Crystal & Symmetry & System & Functional & Result & measured \\
\hline
monoclinic VTeF$_{2}$ & P2/c & - & r2SCAN+U+rVV10 & energy above hull 147 meV/atom; states at Fermi level 0.20 per eV per atom; unenhanced Sommerfeld coefficient 1.88 mJ/(mol K²); density 4.87 g/cm³; formation energy with spin-orbit coupling -2.104 eV/atom & - \\
tetragonal WCo$_{4}$ & I4/m & - & PBEsol+DMFT & electronic heat capacity coefficient γ 43.810 mJ/(mol K²) & - \\
hexagonal Hf$_{3}$Ni$_{2}$IrGa$_{3}$ & P$\bar{6}$2m & - & r2SCAN & energy above hull 58 meV/atom; cohesive energy 5.60 eV/atom; states at Fermi level 0.47 per eV per atom; unenhanced Sommerfeld coefficient 10.08 mJ/(mol K²); density 12.29 g/cm³; formation energy with spin-orbit coupling -0.710 eV/atom & - \\
ZrCo4Al8 & I4/mmm & - & r2SCAN & energy above hull 48 meV/atom; cohesive energy 4.57 eV/atom; states at Fermi level 0.49 per eV per atom; unenhanced Sommerfeld coefficient 15.1 mJ/(mol K²); density 5.12 g/cm³ & - \\
cubic CrFe$_{3}$S$_{4}$ & P$\bar{4}$3m & - & PBEsol+DMFT & electronic heat capacity coefficient γ 44.808 mJ/(mol K²) & - \\
LaAuZn4 & Cmcm & - & r2SCAN & energy above hull 108 meV/atom; cohesive energy 2.56 eV/atom; states at Fermi level 0.55 per eV per atom; unenhanced Sommerfeld coefficient 7.80 mJ/(mol K²); density 8.61 g/cm³; formation energy with spin-orbit coupling -0.364 eV/atom & - \\
MgLaNi2As2 & P-3m1 & - & PBEsol+DMFT & electronic heat capacity coefficient γ 8.520 mJ/(mol K²) & - \\
tetragonal ZrVPb & I4/mmm & - & PBEsol+DMFT & electronic heat capacity coefficient γ 7.005 mJ/(mol K²) & - \\
tetragonal Ca$_{4}$LaTe$_{5}$ & I4/mmm & - & r2SCAN+rVV10 & energy above hull 18 meV/atom; cohesive energy 4.45 eV/atom; states at Fermi level 0.19 per eV per atom; unenhanced Sommerfeld coefficient 4.5 mJ/(mol K²); density 4.81 g/cm³; formation energy with spin-orbit coupling -1.883 eV/atom & - \\
YMg2Al & F-43m & - & r2SCAN & energy above hull 92 meV/atom; cohesive energy 2.96 eV/atom; states at Fermi level 0.25 per eV per atom; unenhanced Sommerfeld coefficient 2.36 mJ/(mol K²); density 3.06 g/cm³ & - \\
cubic ZrOs & Pm$\bar{3}$m & - & r2SCAN & isochoric heat capacity (50 K) 12.2 J/(mol K); isochoric heat capacity (100 K) 31.6 J/(mol K); isochoric heat capacity (200 K) 44.0 J/(mol K); isochoric heat capacity (298 K) 47.0 J/(mol K); isochoric heat capacity (600 K) 49.2 J/(mol K); isochoric heat capacity (1000 K) 49.6 J/(mol K) & - \\
orthorhombic CoB (cobalt monoboride) & Pnma & - & r2SCAN & heat capacity at constant pressure at 300 K 36.4 J/(mol K); specific heat at 300 K 0.523 J/(g K); electrons part of heat capacity 0.4 J/(mol K) & heat capacity 34.6 J/(mol K) (B27, 298 K) \\
orthorhombic TiRuBi$_{2}$O$_{8}$ & Amm2 & - & PBEsol+DMFT & electronic heat capacity coefficient γ 12.64 mJ/(mol K²) & - \\
maricite-type AgMnVO$_{4}$ & - & - & r2SCAN+U & vibrational entropy (50 K) 19.6 J/(mol K); vibrational entropy (100 K) 56.0 J/(mol K); vibrational entropy (200 K) 122.5 J/(mol K); vibrational entropy (298 K) 173.6 J/(mol K); vibrational entropy (600 K) 279.3 J/(mol K); vibrational entropy (1000 K) 364.7 J/(mol K) & - \\
tetragonal Ti$_{3}$Cu$_{4}$ & I4/mmm & +2% biaxial strain in the (001) plane, other dimensions held & PBEsol+DMFT & electronic heat capacity coefficient γ 15.883 mJ/(mol K²) & - \\
hexagonal Y$_{2}$RuIn$_{3}$ & P6$_{3}$/mmc & (10$\bar{1}$0) slab, 5.0 Å film & PBEsol+DMFT & electronic heat capacity coefficient γ 10.836 mJ/(mol K²) & - \\
orthorhombic Sc$_{5}$MgIn$_{2}$ & Amm2 & - & r2SCAN & energy above hull 29 meV/atom; cohesive energy 3.67 eV/atom; states at Fermi level 0.75 per eV per atom; unenhanced Sommerfeld coefficient 14.16 mJ/(mol K²); density 4.34 g/cm³ & - \\
TlBiTe2 & R-3m & - & r2SCAN+rVV10 & vibrational entropy (50 K) 55.6 J/(mol K); vibrational entropy (100 K) 112.4 J/(mol K); vibrational entropy (200 K) 178.4 J/(mol K); vibrational entropy (298 K) 217.6 J/(mol K); vibrational entropy (600 K) 286.8 J/(mol K); vibrational entropy (1000 K) 337.6 J/(mol K) & - \\
rhombohedral K$_{4}$Ru(NO$_{2}$)$_{6}$ (potassium hexanitroruthenate(II)) & R$\bar{3}$ & - & r2SCAN & isochoric heat capacity (50 K) 120 J/(mol K); isochoric heat capacity (100 K) 237 J/(mol K); isochoric heat capacity (200 K) 340 J/(mol K); isochoric heat capacity (298 K) 396 J/(mol K); isochoric heat capacity (600 K) 490 J/(mol K); isochoric heat capacity (1000 K) 536 J/(mol K) & - \\
HfSi$_{2}$ (hafnium disilicide) & - & film, in (0001) orientation,, about 11 Å thick, with V for the outermost Hf & PBEsol+DMFT & electronic heat capacity coefficient γ 8.064 mJ/(mol K²) & - \\
Sc4SiPSe2 & P2/m & - & r2SCAN & energy above hull 22 meV/atom; cohesive energy 5.25 eV/atom; states at Fermi level 0.26 per eV per atom; unenhanced Sommerfeld coefficient 4.80 mJ/(mol K²); density 4.09 g/cm³ & - \\
Ti3Ru2Cu & P4/mmm & - & PBEsol+DMFT & electronic heat capacity coefficient γ 11.568 mJ/(mol K²) & - \\
tetragonal VTa$_{2}$Si$_{2}$ & P4/mbm & - & PBEsol+DMFT & electronic heat capacity coefficient γ 10.830 mJ/(mol K²) & - \\
hexagonal La$_{3}$MnGaS$_{7}$ & P6$_{3}$ & - & r2SCAN & vibrational entropy (50 K) 41 J/(mol K); vibrational entropy (100 K) 127 J/(mol K); vibrational entropy (200 K) 278 J/(mol K); vibrational entropy (298 K) 385 J/(mol K); vibrational entropy (600 K) 586 J/(mol K); vibrational entropy (1000 K) 737 J/(mol K) & - \\
rhombohedral Ti$_{3}$Mg$_{2}$ & R$\bar{3}$m & -1.6% biaxial strain in the (0001) plane & PBEsol+DMFT & electronic heat capacity coefficient γ 35.735 mJ/(mol K²) & - \\
Ba2IrTaO6 & Fm-3m & - & r2SCAN & vibrational entropy (50 K) 16 J/(mol K); vibrational entropy (100 K) 62 J/(mol K); vibrational entropy (200 K) 154 J/(mol K); vibrational entropy (298 K) 228 J/(mol K); vibrational entropy (600 K) 381 J/(mol K); vibrational entropy (1000 K) 503 J/(mol K) & - \\
orthorhombic Ni$_{3}$S & Cmcm & +3% biaxial strain in the (001) plane & PBEsol+DMFT & electronic heat capacity coefficient γ 15.372 mJ/(mol K²) & - \\
Ti5MnRh4 & P4/mmm & - & PBEsol+DMFT & electronic heat capacity coefficient γ 19.61 mJ/(mol K²) & - \\
tetragonal TiFe$_{2}$Cd & P4/mmm & - & PBEsol+DMFT & electronic heat capacity coefficient γ 69.08 mJ/(mol K²) & - \\
triclinic NiCu$_{2}$Zn$_{9}$ & P$\bar{1}$ & - & r2SCAN & energy above hull 62 meV/atom; cohesive energy 2.23 eV/atom; states at Fermi level 0.24 per eV per atom; unenhanced Sommerfeld coefficient 6.8 mJ/(mol K²); density 8.28 g/cm³ & - \\
cubic MnGaCr$_{4}$S$_{8}$ & F$\bar{4}$3m & - & r2SCAN & energy above hull 13 meV/atom; cohesive energy 4.14 eV/atom; states at Fermi level 0.34 per eV per atom; unenhanced Sommerfeld coefficient 11.2 mJ/(mol K²); density 3.84 g/cm³ & - \\
rhombohedral CaY$_{2}$Au$_{4}$In & R$\bar{3}$m & - & r2SCAN & energy above hull 52 meV/atom; cohesive energy 4.13 eV/atom; states at Fermi level 0.43 per eV per atom; unenhanced Sommerfeld coefficient 8.16 mJ/(mol K²); density 10.56 g/cm³; formation energy with spin-orbit coupling -0.840 eV/atom & - \\